DFT results

formula & symmetry & method & result & measured \\
\hline
KNa5Bi2 & #123 & r²SCAN+rVV10 & density 4.17 g/cm³; energy above competing phases 8 meV/atom; cohesive energy 1.96 eV/atom & - \\
α-PbBiVO5 & - & r2SCAN & density 7.03 g/cm³; energy above competing phases -10 meV/atom; cohesive energy 4.94 eV/atom & - \\
CaPbFe2O6 & #155 & r²SCAN+rVV10 & density 6.91 g/cm³; energy above competing phases 39 meV/atom; cohesive energy 5.08 eV/atom & - \\
CsNaCdO2 & #62 & r2SCAN & density 5.43 g/cm³; energy above competing phases 21 meV/atom; cohesive energy 2.98 eV/atom & - \\
NaLiBe2F6 & C2/c & r²SCAN+rVV10 & density 2.80 g/cm³; energy above competing phases -14 meV/atom; cohesive energy 4.97 eV/atom & - \\
Cs2CeInI6 & #225 & r²SCAN+U & density 3.98 g/cm³; energy above competing phases 41 meV/atom & - \\
Ba3VTe4Br & #140 & PBE & density 5.30 g/cm³; energy above competing phases 102 meV/atom; cohesive energy 3.83 eV/atom; states at Fermi level 0.10 per eV per atom & - \\
Hf2GeWN6 & #146 & r2SCAN & density 10.05 g/cm³; cohesive energy 6.19 eV/atom & - \\
Pa2Pt2In & #127 & r2SCAN & density 14.44 g/cm³; energy above competing phases -90 meV/atom; cohesive energy 6.26 eV/atom; states at Fermi level 0.59 per eV per atom & - \\
pseudobrookite-type Sc2TiO5 & - & r2SCAN & density 3.62 g/cm³; cohesive energy 7.02 eV/atom & - \\
Sc2Zr13Al5 & #139 & r2SCAN & density 5.57 g/cm³; energy above competing phases 17 meV/atom; cohesive energy 5.29 eV/atom; states at Fermi level 0.80 per eV per atom & - \\
RbCrO2 & #166 & r2SCAN & density 5.43 g/cm³; energy above competing phases 44 meV/atom; cohesive energy 4.50 eV/atom & - \\
ScAgPb & #186 & r2SCAN & density 8.81 g/cm³; energy above competing phases 22 meV/atom; cohesive energy 3.57 eV/atom; states at Fermi level 0.18 per eV per atom & - \\
Ni6GeBi3S4 & #8 & r²SCAN+rVV10 & density 8.07 g/cm³; energy above competing phases 29 meV/atom; cohesive energy 4.15 eV/atom; states at Fermi level 0.29 per eV per atom & - \\
Hf2TcFe & Fm-3m & r2SCAN & density 13.06 g/cm³; cohesive energy 6.22 eV/atom; states at Fermi level 0.74 per eV per atom & - \\
BaAgO2 & #63 & r2SCAN & density 6.36 g/cm³; energy above competing phases 52 meV/atom; cohesive energy 4.22 eV/atom; states at Fermi level 0.16 per eV per atom & - \\
ScPtSi & Pnma & r2SCAN & density 8.95 g/cm³; energy above competing phases -56 meV/atom; cohesive energy 6.06 eV/atom; states at Fermi level 0.36 per eV per atom & - \\
NaYOsH6 & #216 & r²SCAN+rVV10 & density 5.97 g/cm³; energy above competing phases -103 meV/atom; cohesive energy 3.71 eV/atom & - \\
CsTi2Bi2N & #123 & r²SCAN+rVV10 & density 7.10 g/cm³; energy above competing phases 176 meV/atom; cohesive energy 4.23 eV/atom; states at Fermi level 0.39 per eV per atom & - \\
LaFe3 & #194 & PBE & density 6.97 g/cm³; energy above competing phases 121 meV/atom; cohesive energy 4.62 eV/atom; states at Fermi level 1.23 per eV per atom & - \\
Sr2MnZrO6 & #225 & r²SCAN+U & density 5.58 g/cm³ & - \\
YInF6 & #148 & r2SCAN & density 3.62 g/cm³; energy above competing phases 53 meV/atom; cohesive energy 5.07 eV/atom & - \\
Li15Ga4 & P-1 & PBE & density 2.03 g/cm³; energy above competing phases 5 meV/atom; cohesive energy 2.02 eV/atom; states at Fermi level 0.29 per eV per atom & - \\
Sr2CoNbO6 & Fm-3m & r²SCAN+U & density 5.99 g/cm³; energy above competing phases -26 meV/atom & - \\
PtGa2Te4 & #87 & r²SCAN+rVV10 & density 6.91 g/cm³; energy above competing phases 80 meV/atom; cohesive energy 3.52 eV/atom & - \\
ThMgAlH & #187 & r2SCAN & density 6.22 g/cm³; cohesive energy 3.66 eV/atom; states at Fermi level 0.075 per eV per atom & - \\
Sr2Sn & Fm-3m & r²SCAN+rVV10 & density 3.86 g/cm³; cohesive energy 3.19 eV/atom & Sr2Sn (NiSiTi type, Pnma): density = 4.29 g/cm³ (X-ray diffraction) \\
Cs2NiSb2 & #152 & r2SCAN & density 3.92 g/cm³; energy above competing phases 191 meV/atom; cohesive energy 2.52 eV/atom & - \\
LiMgSn4 & P4/mmm & PBE & density 5.73 g/cm³; energy above competing phases 43 meV/atom; cohesive energy 2.75 eV/atom; states at Fermi level 0.43 per eV per atom & - \\
CrNb2Se4 & #12 & PBE & density 6.65 g/cm³; energy above competing phases 56 meV/atom; cohesive energy 4.83 eV/atom; states at Fermi level 0.41 per eV per atom & - \\
Ca2NiCoN2 & Pmmm & r2SCAN & density 4.24 g/cm³; cohesive energy 4.58 eV/atom & - \\
LaO2 & #225 & PBE & density 5.91 g/cm³; energy above competing phases 256 meV/atom; cohesive energy 6.13 eV/atom; states at Fermi level 1.03 per eV per atom & - \\